Calculated properties

Within r2SCAN with HSE06 band edges, a film of LaZn₄ on β-Ga₂O₃(001) (remark: this method failed its lab check) is found to have an n-type barrier height of 0.10 eV and a p-type barrier height of 4.09 eV.